Calculations on HgZnTe2 [P-4m2] with r2SCAN+rVV10 shifted to the HSE06 gap yield a static index of refraction (electronic only) of 3.07, a high-frequency dielectric constant ε∞ of 9.45, an optical constant n at 589 nm of 3.52, a double refraction at long wavelengths of 0.003, a birefringence at 589 nm of 0.034 and a direct-transition absorption onset at α = 1 × 10⁴ cm⁻¹ of 1.02 eV.
Calculations on P-3m1 PdTe2(0001) on Fm-3m BaTe(100) with r2SCAN+rVV10 with HSE06 band edges (remark: this method failed a lab check: a barrier's change between two metals on one substrate) yield an n-type Schottky barrier of 1.36 eV and a p-type Schottky barrier of 0.686 eV.
Calculations on BaCa2LaNi [P4/mmm] with MS-B86bl (remark: doubtful: it includes the strain energy of another functional's geometry) yield a formation energy per atom of -0.03 eV/atom.
With r2SCAN meta-GGA, we obtain for Y2Co3Ge5 [Ibam] a maximum ρλ over the transport axes of 24.8 ×10⁻¹⁶ Ω m² and a current spin polarization of 21 %.